Calculated properties

Zn4CoO5 (space group P3m1, No. 156) was studied in r²SCAN+U shifted to the HSE06 gap, where its index of refraction at 589 nm for light polarized perpendicular to the c-axis equals 2.13 and its refractive index for 589 nm light polarised parallel to the c-axis equals 2.11.
CsLaSnBr6 (space group P312, No. 149) was studied in r²SCAN+rVV10, where its conduction-band density-of-states effective mass equals 12 m₀, its conduction band effective density of states N_c at 300 K equals 1e+21 cm⁻³, its CB1–CB2 separation equals 0.04 eV, its m_h equals 5.1 m₀, its hole density-of-states effective mass equals 5.8 m₀ and its N_V (300 K) equals 3.5e+20 cm⁻³.
Within r²SCAN+U, KLiPuBr6 (space group P-31c, No. 163) is found to have an unsigned on-site spin magnetic moment (Pu, w/ SOC) of 3.83 Bohr magnetons and a total spin magnetic moment with spin-orbit coupling of 3.87 μB per formula unit.
BaIn2Sn2 (space group I4/mmm, No. 139) was studied in r²SCAN, where its hyperbolic bandwidth equals 0.00 eV and its average interband dielectric loss factor ε″ over the 800–2500 nm band equals 41.
Within r²SCAN+rVV10 with HSE06 band edges, a W-for-vanadium substitution (W_V) in V2O3(SeO3)2 (space group P2_1/c, No. 14) (Wyckoff 4e, x = 0.04, y = 0.17, z = 0.43) (remark: further charges may be stable) is found to have a no-phonon line energy for hole trapping by the defect in charge state 0 of 2.42 eV, a Franck–Condon relaxation energy on hole trapping by the 0 charge state of 0.57 eV, an average vibrational quantum for hole capture by a center of charge 0 of 85 meV and a luminescence peak if a centre of charge 0 captures a hole radiatively of 1.84 eV.
Within GGA-PBEsol, ScZrRhCu (space group F-43m) (at 12 GPa) is found to have a lowest ω_opt(Γ) (< 0 if imaginary) of 116.1 cm^-1.
C28H20N4O10 (space group P-1) was studied in r²SCAN+rVV10 shifted to the HSE06 gap, where its n(589 nm) at 42° from the a axis equals 1.52, its n(589 nm) at 20° from c equals 2.16 and its principal refractive index at 589 nm (21° from b) equals 2.88.
LaNi2RuB (space group P4/mmm) was studied in r²SCAN, where its CIE L* equals 79, its a* coordinate in CIELAB color space equals 0.00, its b* (CIELAB color) equals 1 and its CIELAB chroma C* equals 1.
Within r²SCAN, O migration by the interstitial mechanism in C (space group Fd-3m) (diamond-cubic, charge 0) is found to have a migration energy (E_m) for three-dimensional transport of 3.07 eV.
Within r²SCAN, Sc4Ni2Ru (space group R-3m, No. 166) is found to have a scandium 3d density of states at the Fermi energy per eV per scandium atom of 0.48, a nickel 3d density of states at the Fermi energy per eV per nickel atom of 0.18 and a ruthenium 4d density of states at the Fermi energy per eV per ruthenium atom of 0.17.
K2NiVS4 (space group Fddd, No. 70) was studied in r²SCAN+rVV10, where its Néel temperature equals 46 K, its magnetic transition temperature (MFA) equals 61 K, its Curie–Weiss temperature equals -61 K, its magnon bandwidth equals 40 meV, its fastest spin-wave speed equals 27 km/s and its slowest spin-wave velocity v_sw equals 16 km/s.
Ag2HgGeTe2Se2 (space group C2, No. 5) was studied in r²SCAN+rVV10, where its hull distance equals 32 meV per atom, its crystal binding energy relative to isolated atoms equals 2.85 eV per atom, its ρ equals 6.61 g/cm³ and its formation enthalpy with spin-orbit coupling equals -0.151 eV per atom.
Within r²SCAN, Sc2TeO6 (space group P321) (remark: signs depend on the cell's orientation) is found to have an electro-optic tensor element r41 of 0.51 pm/V and an electro-optic tensor element r11 of 0.18 pm/V.
C4H12N2O10P2V2 (space group P21/c) was studied in r²SCAN+U+rVV10, where its hull distance equals 95 meV per atom and its ρ equals 2.41 g/cm³.
Within HSE, C2H3KN4O4 (space group P2_1/c, No. 14) is found to have a calculated E_g of 3.30 eV.
La12Ga3Al (space group P4/mmm, No. 123) was studied in PET-OMat-S (machine-learned potential), where its elastic stiffness coefficient c44 equals 24.22 GPa, its isotropic Poisson ratio (VRH) equals 0.304, its polycrystalline longitudinal elastic wave velocity v_l equals 3.016 km/s, its speed of sound (shear waves, polycrystal) equals 1.600 km/s and its Debye temperature from elastic constants equals 170.8 K.